{"formula": "RuCrF7", "sg": "#2", "xc": "r2SCAN+U", "remark": "the magnetic order is undecided", "largest atomic magnetic moment [Bohr magnetons]": 2.23, "saturation magnetisation μ_0M_s [T]": 0.11, "energy advantage of parallel spin alignment over the best alternative arrangement [meV per magnetic atom]": -21}
{"formula": "HgK2F6", "sg": "#225", "xc": "r2SCAN", "largest atomic magnetic moment [Bohr magnetons]": 0.56, "saturation magnetisation μ_0M_s [T]": 0.00, "energy advantage of parallel spin alignment over the best alternative arrangement [meV per magnetic atom]": -13}
{"formula": "TcZr6Sb2", "sg": "#189", "xc": "r2SCAN", "largest atomic magnetic moment [Bohr magnetons]": 0.11, "saturation magnetisation μ_0M_s [T]": 0.03, "Fermi-level spin polarization magnitude [%]": 34}
{"formula": "Mn2Cu3O3F3", "sg": "#1", "xc": "r2SCAN", "largest atomic magnetic moment [Bohr magnetons]": 3.99, "saturation magnetisation μ_0M_s [T]": 0.71, "Fermi-level spin polarization magnitude [%]": 100, "energy advantage of parallel spin alignment over the best alternative arrangement [meV per magnetic atom]": 10}
{"formula": "chlorothionite K2CuSO4Cl2", "xc": "r2SCAN", "largest atomic magnetic moment [Bohr magnetons]": 0.62, "saturation magnetisation μ_0M_s [T]": 0.00, "energy advantage of parallel spin alignment over the best alternative arrangement [meV per magnetic atom]": -1}
{"formula": "Mn2MgSrGe2", "sg": "#129", "xc": "r2SCAN", "largest atomic magnetic moment [Bohr magnetons]": 4.04, "saturation magnetisation μ_0M_s [T]": 0.00, "energy advantage of parallel spin alignment over the best alternative arrangement [meV per magnetic atom]": -270}
{"formula": "VTi2KO6", "sg": "#63", "xc": "r2SCAN+rVV10", "largest atomic magnetic moment [Bohr magnetons]": 1.42, "saturation magnetisation μ_0M_s [T]": 0.00, "energy advantage of parallel spin alignment over the best alternative arrangement [meV per magnetic atom]": -1}
{"formula": "Ni2Rb2F7", "sg": "#123", "xc": "r2SCAN+U", "largest atomic magnetic moment [Bohr magnetons]": 1.47, "saturation magnetisation μ_0M_s [T]": 0.22, "Fermi-level spin polarization magnitude [%]": 100, "energy advantage of parallel spin alignment over the best alternative arrangement [meV per magnetic atom]": 16}
{"formula": "AcMn7O12", "sg": "Im-3", "xc": "r2SCAN", "largest atomic magnetic moment [Bohr magnetons]": 3.42, "saturation magnetisation μ_0M_s [T]": 1.55, "Fermi-level spin polarization magnitude [%]": 100, "energy advantage of parallel spin alignment over the best alternative arrangement [meV per magnetic atom]": 52}
{"formula": "TcTl2Br6", "sg": "#225", "xc": "r2SCAN", "largest atomic magnetic moment [Bohr magnetons]": 2.18, "saturation magnetisation μ_0M_s [T]": 0.00, "energy advantage of parallel spin alignment over the best alternative arrangement [meV per magnetic atom]": -14}
{"formula": "Cu2Co9O11", "sg": "I-4m2", "xc": "r2SCAN+U", "remark": "the magnetic order is undecided", "largest atomic magnetic moment [Bohr magnetons]": 2.49, "saturation magnetisation μ_0M_s [T]": 0.09, "Fermi-level spin polarization magnitude [%]": 100, "energy advantage of parallel spin alignment over the best alternative arrangement [meV per magnetic atom]": -56}
{"formula": "Sr2Mn2NiAs3", "sg": "P63/mmc", "xc": "r2SCAN", "largest atomic magnetic moment [Bohr magnetons]": 3.99, "saturation magnetisation μ_0M_s [T]": 0.00, "Fermi-level spin polarization magnitude [%]": 0.0, "energy advantage of parallel spin alignment over the best alternative arrangement [meV per magnetic atom]": -314}